* CuHg2BS4 in I-4, Hg vacancy, site 2c at 0 0.5 0.25, in the growth that favours it most: r2SCAN with HSE06 band edges ΔH_f (E_F = E_VBM + E_g/2) 0.70 eV